{"compound": "amorphous SiO2/HfO2 with an oxide layer of 50% B and 50% Na", "method": "r2SCAN meta-GGA", "remark": "a learned potential made the glass", "change in threshold voltage [V]": -0.982, "additional thickness [Å]": 1.83, "(E − E_crystalline oxide) per cation [eV]": -0.779}